First-principles data

Compound & Symmetry & Method & Result \\
\hline
AuBa6N2 & C2/m, no. 12 & r2SCAN+rVV10 & cohesive energy 3.51 eV atom⁻¹; mass density 5.00 g/cm3 \\
NpFeKN3 & P-1, no. 2 & r2SCAN & cohesive energy 4.78 eV atom⁻¹; mass density 5.92 g/cm3; DFT+SOC formation energy -0.754 eV atom⁻¹ \\
PtBa4P & P2/m, no. 10 & r2SCAN+rVV10 & cohesive energy 3.90 eV atom⁻¹; mass density 4.52 g/cm3; DFT+SOC formation energy -0.782 eV atom⁻¹ \\
SrRuF6 & C2 & r2SCAN & cohesive energy 4.53 eV atom⁻¹; mass density 4.03 g/cm3 \\